Simulation summary

## lead cadmium tin selenide Pb$_{3}$CdSn$_{2}$Se$_{6}$ [Amm2]
rSCAN results
calculated band gap: 0.0 eV

## silver aluminum sulfide AgAl$_{5}$S$_{8}$ [F$\bar{4}$3m]
HSE06 with spin-orbit coupling results
calculated band gap: 2.4 eV

## magnesium zinc selenide MgZn$_{4}$Se$_{5}$ [R3m]
r²SCANh results
calculated band gap: 2.6 eV

## Na$_{2}$Mn$_{2}$(C$_{2}$O$_{4}$)$_{3}$·2H$_{2}$O [P2$_{1}$/c]
HSE06 results
calculated band gap: 4.1 eV

## indium tin selenide InSnSe [I4/mmm]
r²SCAN+rVV10 results
calculated band gap: 0.0 eV

## RbMg$_{4}$PAs$_{2}$ [P4/mmm]
DD-r²SCANH results
calculated band gap: 2.2 eV

## aluminum indium nitride Al$_{7}$InN$_{8}$ [P$\bar{3}$m1]
LDA results
calculated band gap: 3.7 eV

## intermetallic AgIr$_{7}$ [P4/mmm], ε$_{biax}$ = -1.5% in the (110) plane
HSE06 results
calculated band gap: 0.0 eV